Simulation summary

Formula & Symmetry & Method & Result \\
\hline
orthorhombic V$_{2}$MnGa & No. 71 & DFT (r2SCAN) & ε$_{2}$ at 0.5 eV excluding the intraband (Drude) term 33; ε$_{2}$ at 0.75 eV excluding the intraband (Drude) term 19; ε$_{2}$ at 1 eV excluding the intraband (Drude) term 17; ε$_{2}$ at 1.25 eV excluding the intraband (Drude) term 15; ε$_{2}$ at 1.5 eV excluding the intraband (Drude) term 23; ε$_{2}$ at 2 eV excluding the intraband (Drude) term 26 \\
orthorhombic Y$_{2}$Pd & No. 62 & DFT (r2SCAN) & ε$_{2}$ at 3 eV excluding the intraband (Drude) term 8.6; ε$_{2}$ at 5 eV excluding the intraband (Drude) term 7.9 \\
Mg3Rh3Ge & R-3m & DFT (r2SCAN) & ε$_{2}$ at 0.5 eV excluding the intraband (Drude) term 17; ε$_{2}$ at 0.75 eV excluding the intraband (Drude) term 15; ε$_{2}$ at 1 eV excluding the intraband (Drude) term 30; ε$_{2}$ at 1.25 eV excluding the intraband (Drude) term 38; ε$_{2}$ at 1.5 eV excluding the intraband (Drude) term 26; ε$_{2}$ at 2 eV excluding the intraband (Drude) term 25 \\
rhombohedral Sc$_{2}$Pd$_{6}$B & No. 166 & DFT (r2SCAN) & ε$_{2}$ at 3 eV excluding the intraband (Drude) term 16; ε$_{2}$ at 5 eV excluding the intraband (Drude) term 7.9 \\